DFT results

formula; symmetry; case; theory; surface electron affinity [eV]
Y2MnO4(AsO4); I-4m2, #119; (310) face, top layer O, then O, O, YAs and O, from the bulk band edges; hybrid DFT (HSE06); 4.98